Simulation summary

| Crystal | Space group | System | Functional | Total magnetic moment in charge state +2 [μ_B] | Total magnetic moment in charge state +1 [μ_B] |
|---|---|---|---|---|---|
| 4H-SiC | P63mc | P on C's site next to Si on C's site | hybrid DFT (HSE06) | 1 | 0 |